DFT results

compound  space group  case  theory  linear-response Curie temperature TC [K]
Fe2Ir  P-3m1  transition: Curie  r2SCAN linear response, Monte Carlo  1328
Fe3CrO6  R-3, No. 148  transition: Curie  r2SCAN linear response, Monte Carlo  819